Calculated properties

| Formula | Space group | Case | Functional | Adsorption energy of atomic carbon at the GGA-RPBE level [eV] | Adsorption energy of atomic oxygen at the GGA-RPBE level [eV] | Difference in energy of adsorption (C minus O) at the GGA-RPBE level [eV] |
|---|---|---|---|---|---|---|
| (112)-oriented NbRu2Sn surface | I4/mmm, #139 | slab: large | RPBE | 2.14 | -0.63 | 2.77 |